First-principles data

Within LDA+U, beta-H2CoO2 (remark: other calculations of this phase find no net moment) is found to have a net magnetic moment per f.u. of 3.0 Bohr magnetons.
Within r²SCAN, SrCuRhS3 (P-31m) is found to have a net magnetic moment per f.u. of 0.00 Bohr magnetons.
Within r²SCAN, Al4NiSr (Pmma) is found to have a net magnetic moment per f.u. of 0.00 Bohr magnetons.
Within r²SCAN, L12 NiPt3 (Pm-3m) (remark: not the ground state; doubtful) is found to have a net magnetic moment per f.u. of 1.76 Bohr magnetons.
Within r²SCAN, CrCuF6 (R-3) is found to have a net magnetic moment per f.u. of 1.00 Bohr magnetons.
Ga4InN5 (P3m1) was studied in r²SCAN, where its net magnetic moment per f.u. equals 0.00 Bohr magnetons.
ZnIr3YCa (R3m) was studied in r²SCAN, where its net magnetic moment per f.u. equals 0.00 Bohr magnetons.
Pt3Cu3Al2 (Pmmm) was studied in r²SCAN, where its net magnetic moment per f.u. equals 0.00 Bohr magnetons.
Within r2SCAN+rVV10, PbCdIn2Te4 (C2) is found to have a net magnetic moment per f.u. of 0.00 Bohr magnetons.
Within r2SCAN+rVV10, BiZnO2I (P4mm) is found to have a net magnetic moment per f.u. of 0.00 Bohr magnetons.
Within r2SCAN+rVV10, AuRbSe2 (Immm) is found to have a net magnetic moment per f.u. of 0.00 Bohr magnetons.
zirconium(IV) selenide (P-3m1) was studied in GGA-PBE, where its net magnetic moment per f.u. equals 0.00 Bohr magnetons.